HSE06 gives trigonal Ba₃MgTe₂O₉ [No. 164] a calculated band gap with SOC of 0.00 eV. r2SCAN gives triclinic Cs₆U₅O₁₂(AsO₄)₄ [No. 2] a V/N of 19.0 A^3/atom. r2SCAN gives K2Sc2HfS6 [C2/m] a V/N of 24.7 A^3/atom. PBEsol gives orthorhombic CdSnSb₂ [No. 38] a calculated bandgap of 0.00 eV. mBEEF gives AgTlSe2 [R-3m] an electronic density of states near the Fermi level (within about 0.2 eV) of 0.630 states/eV per atom and an avg. Fermi velocity vF of 4.908 10⁵ m/s. r2SCAN shifted to the HSE06 gap + SOC gives monoclinic Pb₂InBr₅ [No. 14] a calculated optical absorption onset relative to Eg of 0.06 eV, a direct absorption edge (α = 10 μm⁻¹) of 2.90 eV, an α at 589 nm (direct transitions only) of 0.00 per μm and an ideal PCE at 0.5 μm absorber thickness (direct transitions only) of 9.1 %. r2SCAN gives hexagonal LuFe₆Sn₆ [No. 191] a max. atomic-sphere spin moment ms of 2.71 μ_B and an energy by which the best altermagnetic configuration is favored over the best non-altermagnetic one of -297 meV per magnetic atom. r2SCAN predicts that trigonal K₃Li₂RuF₉ [No. 164] has a total magnetic moment per atom of 0.13 μB/atom. r2SCAN+rVV10 gives tetragonal Sr₈BiSb₅ [No. 82] a D(EF) with spin-orbit interaction of 0.50 per eV per atom. r2SCAN with HSE06 band edges predicts that Zn vacancy in MgZn2O3 [Imm2] has a ZPL position for electron capture by a center of charge -1 of 1.00 eV, a Franck–Condon relaxation energy on electron trapping by the -1 charge state of 0.71 eV, an average phonon energy for electron capture in charge state -1 of 57 meV, a lower-bound estimate of the Huang–Rhys parameter S for electron trapping in charge state -1 of 12.4 and a classical nonradiative multiphonon (NMP) barrier for electron capture in charge state -1 of 0.03 eV. r2SCAN gives SrAl2S4 [Fddd] an energy separation between the two highest valence bands of 0.00 eV. PBEsol predicts that orthorhombic YCoIn₂ [No. 63] has a V/N of 19.9 A^3/atom.